First-principles data

crystal, space group, theory, result
GaCoMn4, P4_2/mmc, DFT (r2SCAN), unit-cell volume 323.3 Å³; number of atoms in the cell 24
K2RuCl3Br3, R3m, MACE-MPA-0 (machine-learned potential), "unit-cell volume (hexagonal axes, Z = 3) 822.5 Å³"
CaSnO3, R-3, DFT-PBEsol, unit-cell volume (hexagonal axes) 399.6 Å³; number of atoms in the cell 30
NbTaCN, P-6m2, DFT (r2SCAN), unit-cell volume (8 atoms) 89.22 Å³
AlGaIn2SbAs3, Cm, PET-OMAD-S (machine-learned potential), unit-cell volume (16 atoms) 431.3 Å³; volume per atom 26.95 Å³
CuGe3, Pmma, DFT (r2SCAN), unit-cell volume (Z = 8) 640.0 Å³; volume per atom 20.00 Å³
AuIn2, Fm-3m, WC, unit-cell volume (12 atoms) 285.1 Å³
TiWGe2, Pmm2, DFT-PBEsol, unit-cell volume (4 atoms) 61.56 Å³
ZnYTe2, Amm2, r2SCAN+rVV10, unit-cell volume (8 atoms) 208.3 Å³
Mo4S3Te4Se, Pm, DFT (LDA), unit-cell volume 256.2 Å³; number of formula units Z 1
MgTiCu4, F-43m, DFT (r2SCAN), unit-cell volume (24 atoms) 324.8 Å³; volume per atom 13.54 Å³
ZrTi2N3, I4/mmm, DFT-PBE, unit-cell volume (Z = 2) 126.9 Å³; volume per atom 10.58 Å³
PbNa2I4, P2/m, DFT-PBEsol, unit-cell volume (7 atoms) 264.4 Å³; volume per atom 37.77 Å³
Zr4CSb2P, P-3m1, DFT (LDA), unit-cell volume 150.3 Å³; number of formula units Z 1
ZnAg4Pd5, P4/mmm, DFT-PBEsol, unit-cell volume 151.7 Å³; number of atoms in the cell 10
CrMnNi2As2, P-62m, PET-OMat-S (machine-learned potential), unit-cell volume (18 atoms) 239.9 Å³
FeB-type NiY, -, DFT (r2SCAN), unit-cell volume (8 atoms) 160.7 Å³
MnCu2AsO6, P1, r2SCAN+U, unit-cell volume 99.00 Å³; number of atoms in the cell 10; volume per atom 9.900 Å³
Rb4HICl2, Cmmm, DFT (r2SCAN), unit-cell volume (16 atoms) 595.5 Å³; volume per atom 37.22 Å³
fluorite-type Ga2Au, -, vdW-DF2, unit-cell volume (Z = 4) 291.0 Å³
GaZn3S4Cl, Cmc2_1, r2SCAN+rVV10, unit-cell volume 754.6 Å³; number of formula units Z 4
Sn2RaP2, P4_2mc, DFT (r2SCAN), unit-cell volume (20 atoms) 624.8 Å³
ScSeCl, Pmmn, DFT (LDA), unit-cell volume (6 atoms) 138.0 Å³
Ag2KPS4, I-42m, HSEsol, unit-cell volume 352.9 Å³; number of atoms in the cell 16
V5Se4, I4/m, DFT (r2SCAN), unit-cell volume 286.7 Å³; number of formula units Z 2
C12H20S6, I41/a, r2SCAN+rVV10, unit-cell volume (Z = 4) 1573 Å³
AlB2-type yttrium diboride, P6/mmm, DFT (r2SCAN), unit-cell volume 36.45 Å³; number of atoms in the cell 3; volume per atom 12.15 Å³
indium nitride (InN), P-6m2, MS2, unit-cell volume 25.90 Å³; number of formula units Z 1
half-Heusler BiCoZr, -, DFT-PBEsol, unit-cell volume 232.1 Å³; number of formula units Z 4; volume per atom 19.34 Å³
Pd2NaH, Fd-3m, DFT (LDA), unit-cell volume 478.9 Å³; number of formula units Z 8
NaC4Bi2Se, P2/m, r2SCAN+rVV10, unit-cell volume 328.5 Å³; number of formula units Z 2
TiHfSe4, Pc, DFT-PBE, unit-cell volume 263.4 Å³; number of formula units Z 2; volume per atom 21.95 Å³